Calculated properties

[HSE06] Be₂CdSe₃ (#9): volume per atom = 20.4 Å3/atom